Al4TaY (F-43m, no. 216)
functional: BEEF-vdW
volume of the conventional unit cell (24 atoms): 427.4 Å³